Formula; Symmetry; Theory; Result
MgAl₂S₄; I4̄2m, no. 121; PET-OMAD, quasi-harmonic to first order (on a structure that the potential relaxed and DFT didn't); "mean linear thermal expansivity at 300 K calculated with a machine-learned force field (MLFF) 4.6 ppm/K; average linear CTE (300–1000 K, MLIP) 5.6 ppm/K; MLIP-predicted mode-averaged Gruneisen parameter at T = 300 K 0.34; lattice thermal expansion coefficient (1/a)(da/dT) at 300 K with an ML potential 10.2 ppm/K; MLIP-predicted axial thermal expansion coefficient αb at 300 K 10.2 ppm/K; coefficient of linear thermal expansion parallel to c at 300 K (machine learning force field) -6.7 ppm/K"
TbTl₇; Fm3̄m, no. 225; a learned potential, quasi-harmonic to first order, on a structure that the potential relaxed and DFT didn't; "mean linear thermal expansivity at 300 K calculated with a machine-learned force field (MLFF) 25.3 ppm/K; MLIP-predicted mode-averaged Gruneisen parameter at T = 300 K 2.33; (∂P/∂T)_V at 300 K from a machine-learned interatomic potential 3.61 MPa/K; lattice thermal expansion coefficient (1/a)(da/dT) at 300 K with an ML potential 25.3 ppm/K; MLIP-predicted axial thermal expansion coefficient αb at 300 K 25.3 ppm/K; coefficient of linear thermal expansion parallel to c at 300 K (machine learning force field) 25.3 ppm/K"
CuPt-ordered In₂SbAs; -; PET-OMAD, quasi-harmonic to first order (on a structure that the potential relaxed and DFT didn't); "mean linear thermal expansivity at 300 K calculated with a machine-learned force field (MLFF) 4.6 ppm/K; average linear CTE (300–1000 K, MLIP) 4.9 ppm/K; MLIP-predicted mode-averaged Gruneisen parameter at T = 300 K 0.50; lattice thermal expansion coefficient (1/a)(da/dT) at 300 K with an ML potential 5.0 ppm/K; MLIP-predicted axial thermal expansion coefficient αb at 300 K 5.0 ppm/K; coefficient of linear thermal expansion parallel to c at 300 K (machine learning force field) 3.9 ppm/K"
Zr₅Si₃N; P6₃/mcm, no. 193; a learned potential, quasi-harmonic to first order, on a structure that the potential relaxed and DFT didn't; "mean linear thermal expansivity at 300 K calculated with a machine-learned force field (MLFF) 7.4 ppm/K; average linear CTE (300–1000 K, MLIP) 8.1 ppm/K; MLIP-predicted mode-averaged Gruneisen parameter at T = 300 K 1.63; (∂P/∂T)_V at 300 K from a machine-learned interatomic potential 3.54 MPa/K; lattice thermal expansion coefficient (1/a)(da/dT) at 300 K with an ML potential 4.3 ppm/K; MLIP-predicted axial thermal expansion coefficient αb at 300 K 4.3 ppm/K"